First-principles data

crystal, space group, method, remark, result
tetragonal KLiF2, I41/amd, HSE06 hybrid DFT, -, cell volume V 234.7 Å³; number of formula units Z 4
chalcopyrite ZnGeAs2, I-42d, r2SCAN meta-GGA, -, unit-cell volume (Z = 4) 359.3 Å³
In4Te3, Pnnm, r2SCAN+rVV10, -, unit-cell volume 898.5 Å³; number of formula units Z 4; volume per atom 32.09 Å³
orthorhombic In3AlB2N6, Amm2, rev-vdW-DF2, -, conventional cell volume 324.9 Å³; number of formula units Z 2
cubic Eu4CoSn12, Im-3m, PBE+U, -, unit cell volume 917.3 Å³; number of formula units Z 2; volume per atom 26.98 Å³
orthorhombic Cs2Na2HfTe4, C222, MACE-MPA-0 (machine-learned potential), -, unit cell volume (Z = 2) 802.2 Å³
trigonal BaBePH, P3m1, SCAN+rVV10, -, cell volume (4 atoms) 68.77 Å³
Ta2NbS4, Pm, r2SCAN meta-GGA, -, unit cell volume 270.6 Å³; number of atoms in the cell 14
monoclinic RbAgAlF6, C2, SevenNet-l3i5 (machine-learned potential), doubtful, unit cell volume (Z = 2) 322.7 Å³
NbSe2Br2, P-1, r2SCAN+rVV10, -, conventional cell volume (10 atoms) 260.9 Å³
B2 CsBr, -, B3LYP, -, cell volume V (Z = 1) 88.44 Å³; volume per atom 44.22 Å³
trigonal Ag2BaMgP2O8, P-3m1, SevenNet-0+D3(BJ) (machine-learned potential), -, cell volume V (14 atoms) 177.3 Å³; volume per atom 12.66 Å³